First-principles data

r²SCAN+rVV10 shifted to the HSE06 gap gives Rb3CePu2S6 [C2/m] a direct optical absorption onset E_onset at 10 μm⁻¹ of 3.86 eV, a direct-transition absorption coefficient α(589 nm) of 0.00 per μm and a theoretical maximum power conversion efficiency of a 0.5 μm thick solar cell from direct absorption of 6.5 %.
r²SCAN shifted to the HSE06 gap predicts that Ba2SrReO6 [#148] has a direct optical absorption onset E_onset at 10 μm⁻¹ of 1.41 eV and a theoretical maximum power conversion efficiency of a 0.5 μm thick solar cell from direct absorption of 19.1 %.
r²SCAN shifted to the HSE06 gap predicts that Ra2LuAsO6 [#225] has a direct optical absorption onset E_onset at 10 μm⁻¹ of 5.65 eV, a direct-transition absorption coefficient α(589 nm) of 0.00 per μm and a theoretical maximum power conversion efficiency of a 0.5 μm thick solar cell from direct absorption of 0.0 %.
r²SCAN+rVV10 shifted to the HSE06 gap predicts that Fr2LiYbCl6 [Fm-3m] has a direct optical absorption onset E_onset at 10 μm⁻¹ of 3.81 eV, a direct-transition absorption coefficient α(589 nm) of 0.00 per μm and a theoretical maximum power conversion efficiency of a 0.5 μm thick solar cell from direct absorption of 1.2 %.
r²SCAN shifted to the HSE06 gap+SOC predicts that Fr2AgBiF6 [#225] has a direct optical absorption onset E_onset at 10 μm⁻¹ of 4.53 eV, a direct-transition absorption coefficient α(589 nm) of 0.00 per μm and a theoretical maximum power conversion efficiency of a 0.5 μm thick solar cell from direct absorption of 0.0 %.
r²SCAN+rVV10 shifted to the HSE06 gap predicts that Fr2LiDyI6 [#225] has a direct optical absorption onset E_onset at 10 μm⁻¹ of 4.44 eV, a direct-transition absorption coefficient α(589 nm) of 0.00 per μm and a theoretical maximum power conversion efficiency of a 0.5 μm thick solar cell from direct absorption of 0.0 %.
r²SCAN shifted to the HSE06 gap gives PbZrF6 [#225] a direct optical absorption onset E_onset at 10 μm⁻¹ of 7.33 eV, a direct-transition absorption coefficient α(589 nm) of 0.00 per μm and a theoretical maximum power conversion efficiency of a 0.5 μm thick solar cell from direct absorption of 0.0 %.
r²SCAN shifted to the HSE06 gap predicts that Cs2RbScF6 [#225] has a direct optical absorption onset E_onset at 10 μm⁻¹ of 9.31 eV, a direct-transition absorption coefficient α(589 nm) of 0.00 per μm and a theoretical maximum power conversion efficiency of a 0.5 μm thick solar cell from direct absorption of 0.0 %.